N-Nb2O5 (C2/m) by hybrid DFT (HSE06) -> unit cell volume 1567 Å³, number of formula units Z 16
Zn2PdAg (No. 10) by DFT-PBEsol -> unit cell volume 58.76 Å³, number of atoms in the cell 4, volume per atom 14.69 Å³
La3Al4GaSnO14 (C2) by hybrid DFT (HSE06) -> unit cell volume (Z = 2) 590.3 Å³
AlMnGe (No. 107) by DFT-PBEsol -> unit cell volume 76.42 Å³, number of formula units Z 2
CsPb2Po(CO3)F (R3m) by HSEsol -> unit cell volume (hexagonal axes) 649.1 Å³, number of formula units Z 3
NiB (No. 63) by MACE-MPA-0 (machine-learned potential) -> unit cell volume 63.52 Å³, number of formula units Z 4
In4PdLa (No. 63) by DFT (r2SCAN) -> unit cell volume (Z = 4) 579.1 Å³
ordered YSc0.5Ga0.5N2 (No. 8) by MACE-MPA-0 (machine-learned potential) -> unit cell volume 209.1 Å³, number of atoms in the cell 16, volume per atom 13.07 Å³
Mg2GeSnO6 (R3) by SevenNet-0+D3(BJ) (machine-learned potential) -> unit cell volume (hexagonal axes, 30 atoms) 319.6 Å³
NiPt2IrSi4 (No. 6) by PET-OMat-S (machine-learned potential) -> unit cell volume (8 atoms) 115.0 Å³
B2 MnNi (No. 221) by hybrid DFT (HSE06) -> unit cell volume 25.92 Å³, number of formula units Z 1
CuRbSe (No. 216) by DFT (r2SCAN) -> unit cell volume (Z = 4) 349.5 Å³
Mo2ZrSe8 (No. 164) by PET-OMat-S+D3(BJ) (machine-learned potential) -> unit cell volume (Z = 1) 300.7 Å³
CuAg4Ir3 (No. 10) by SevenNet-0 (machine-learned potential) -> unit cell volume (8 atoms) 127.6 Å³, volume per atom 15.96 Å³
ordered MgHf0.5Ti0.5N2 (No. 10) by PET-OMAD-S (machine-learned potential) -> unit cell volume (8 atoms) 83.31 Å³
HgCdSSe (No. 156) by DFT-PBEsol -> unit cell volume 107.5 Å³, number of formula units Z 1